{"formula": "orthorhombic hafnium oxide (HfO2)", "sg": "Pca2_1, #29", "case": "Hf-site Nb", "xc": "the study of a defect in HSE06 (with r2SCAN's lattice and size correction)", "defect acceptor charge transition level (CTL) relative to EV from the HSE06 hybrid functional [eV]": 4.20, "HSE06-calculated depth ΔE of the deepest defect level from the closer of Ec and Ev [eV]": 2.49, "dopant donor level below the CBM (HSE06) [eV]": 2.49}
{"formula": "monoclinic lanthanum neodymium gallium oxide (LaNd3Ga4O12)", "sg": "Pm, #6", "case": "Ga-site Sn", "xc": "the study of a defect in HSE06 (with r2SCAN's lattice and size correction)", "remark": "4f levels left out", "defect acceptor charge transition level (CTL) relative to EV from the HSE06 hybrid functional [eV]": 5.04, "HSE06-calculated depth ΔE of the deepest defect level from the closer of Ec and Ev [eV]": 0.42, "dopant donor level below the CBM (HSE06) [eV]": 0.42}